CoPdPt2N (space group P4/mmm) by MACE-MPA-0 (machine-learned potential) -> atomic volume 13.1 Å³/atom
Pb0.756Ca0.244Se (space group Fm-3m, No. 225), random-alloy phase by r²SCAN+rVV10 -> average lead–selenium nearest-neighbour (NN) separation 3.07 angstrom, average calcium–selenium nearest-neighbour (NN) separation 2.99 angstrom
Ge4 Ir2 La1 Y1 (space group Immm, No. 71) by DFT (r2SCAN) -> imaginary dielectric function ε_2 (interband only) at 3 eV 14, imaginary dielectric function ε_2 (interband only) at 5 eV 11
CH6N2OS (space group P21/c) by r²SCAN+rVV10 shifted to the HSE06 gap -> direct absorption onset at α = 1 μm⁻¹ 5.03 eV, theoretical excess of the optical onset over the energy gap 0.11 eV, direct absorption onset at α = 10 μm⁻¹ 5.26 eV, direct-transition absorption coefficient α(589 nm) 0.00 per μm, ideal solar cell efficiency η (thickness L = 0.5 μm, direct absorption) 0.0 %
Ba2CuO2Br (space group R-3m) by DFT (r2SCAN) -> hole polaron level above the VBM 1.07 eV, self-trapping energy E_ST of a hole 0.48 eV
P3 Sr1 (space group C2/m, No. 12) by r²SCAN + SOC (remark: The undoped crystal's own electrons and holes change the coefficient by 10 μV/K or more up to 10¹⁹ per cm³ at 300 K, up to 10²⁰ at 600 K and up to 10²⁰ at 900 K, and the second set's often at heavier doping and lower temperature too. Those values hang on the gap, and on giving electrons and holes the same relaxation time. r2SCAN can close a real gap. HSE06 gives these bands a gap of 0.31 eV) -> S_undoped(300 K) with DOS scattering -46 uV/K, S_undoped(600 K) with DOS scattering -44 uV/K, S_undoped(900 K) with DOS scattering -36 uV/K
pyrite-type RuS2 (space group Pa-3, No. 205), vacancy on the sulfur sublattice, growth conditions giving the lowest defect formation energy by r²SCAN with HSE06 band edges -> defect formation enthalpy with the Fermi energy at midgap 2.57 eV
Al12 V1 (space group Im-3, No. 204) by PBEsol+DMFT -> largest screened d-shell local moment in the paramagnetic phase 0.594 μ_B, maximum equal-time d-shell moment 1.969 μ_B, mass enhancement m*/m 1.215
Cl2 Mn1 O2 Pb2 (space group C2/m, No. 12) by r²SCAN+U+rVV10 -> hole effective mass along the b axis 1.9 mₑ, hole mass 19° off [101] 3.4 mₑ, hole mass 11° off [10−1] 8.9 mₑ
cubic In2O3(110) covered by hexagonal WC(10-10) by r²SCAN+rVV10 -> smallest cross-interface atomic separation 1.38 angstrom, dipole potential step across the interface 1.29 eV
Au2 Cu1 Zn4 (space group R-3m, No. 166) by DFT (r2SCAN) -> modulus of rigidity (G) 15.3 GPa, E 43.8 GPa, Poisson's ratio σ 0.44, crystal density 10.8 g/cm^3, inverse volume compressibility 114 GPa, universal anisotropy 4.7
A15 Mo3Al (space group Pm-3n) by DFT (r2SCAN) -> free-carrier plasma frequency 4.2 eV, v_F,rms 0.50 ×10⁶ m/s, density of states at the Fermi level for both spins 0.41 per eV per atom, λ_e-ph 0.33, transport electron-phonon coupling constant 0.34, phonon energy at 50% of the integrated transport EPC strength λ_tr 24 meV
Al2 Ba1 Rh1 (space group Cmcm, No. 63) by DFT (r2SCAN) -> σ_abs/V for a small spherical nanoparticle in water at λ = 400–700 nm 29 μm²/μm³, σ_abs/V for a small spherical nanoparticle in water at λ = 700–1350 nm 6.9 μm²/μm³
Ca3Au/InAlAs2(110) interface by DFT (r2SCAN) -> interface energy E_int -1.32 J/m²
Sc2RuCu (space group P4/mmm) by DFT (r2SCAN) -> electronic DOS at the Fermi energy 0.51 per eV per atom
K1 Nd1 O2 (space group R-3m, No. 166), +1.5% (10-10) biaxial strain, out-of-plane dimension fixed by PBEsol+SOC -> density of states within about 0.2 eV of the Fermi energy 1.173 states/eV per atom, maximum site-projected spin moment 2.808 μ_B, largest orbital moment magnitude on any atom 1.961 μ_B
C5 Hf3 Nb1 V1, film with its surfaces parallel to the (010) planes, ≈9-Å-thick layer, indices in the ordered crystal's lattice basis by hybrid DFT (HSE06) -> theoretical VBM–CBM gap 0.00 eV
Co1 Ga1 Mn2 (space group Fm-3m, No. 225) by DFT (r2SCAN) -> modulus of rigidity (G) 68 GPa, E 174 GPa
Bi12 O20 Sn1 (space group I23, No. 197) by hybrid DFT (HSE06) -> minimum optical phonon frequency ω_min at the Γ point (imaginary modes negative) 39.20 cm^-1
Cl5 K2 P1 (space group I4mm, No. 107) by r²SCAN+rVV10 -> formation energy per atom -1.53 eV per atom
Ba3 Hf2 O5 S2 (space group I4/mmm, No. 139), at T = 300 K by DFT (r2SCAN) -> lattice thermal conductivity along the a axis 5.9 W/m·K, κ_L,b 5.9 W/m·K, lattice part of the thermal conductivity along c 2.4 W/m·K
schafarzikite-type ZnSb2O4, nitrogen at the oxygen position, 8g position, fractional coordinates 0.18, 0.68, 0.25, growth environment where the defect forms most readily by r²SCAN with HSE06 band edges -> defect formation enthalpy with the Fermi energy at midgap 2.41 eV
C16H17NO5 (space group P-1, No. 2) by r²SCAN+rVV10 -> shortest H–N distance 1.02 angstrom, shortest C–H distance 1.08 angstrom, shortest H–O distance 1.12 angstrom, shortest C–O distance 1.24 angstrom, shortest C–C distance 1.38 angstrom
orthorhombic Bi2GeO5(100) covered by fcc Pd(100), fit 2 by r²SCAN+rVV10 (remark: this method failed a lab check: work of separation) -> work of separation W_sep 1.57 J/m²
Ag4 In8 Sr1 (space group I4/mmm, No. 139) by DFT (r2SCAN) -> imaginary dielectric function ε_2 (interband only) at 3 eV 9.1, imaginary dielectric function ε_2 (interband only) at 5 eV 2.3
Bi1 O6 Rh1 Sr3 (space group R-3c, No. 167) by DFT (r2SCAN) -> mean on-site force constant Φ_ii of Sr 109 N/m, mean on-site force constant Φ_ii of Bi 189 N/m, mean on-site force constant Φ_ii of Rh 486 N/m, mean on-site force constant Φ_ii of O 132 N/m
O3 Sr2 Zn1 (space group Immm, No. 71) by MS-PBEl -> formation energy per atom -2.16 eV per atom
Au2 Mg1 Sc2 (space group P4/mbm, No. 127) by hybrid DFT (HSE06) -> theoretical VBM–CBM gap 0.00 eV
F6 Li2 Sn1 (space group P-31m, No. 162) by DFT (PBEsol) -> atomic volume 10.8 Å³/atom
O7 P2 Si1 (space group P63/m, No. 176), boron at the silicon position by r²SCAN with HSE06 band edges (remark: further charges may be stable) -> number of unpaired electrons in the 0 charge state 1, number of unpaired electrons in the -1 charge state 0.00
HgSO4·3H2O (space group Cc, No. 9) by r²SCAN+rVV10 -> energy above hull (E_hull) 5 meV/atom, cohesion energy 3.63 eV per atom, crystal density 3.95 g/cm^3, energy of formation including the spin-orbit interaction -1.111 eV per atom
Ti2Ta4W3 (space group P-3m1) by DFT (r2SCAN) -> atomic volume 16.9 Å³/atom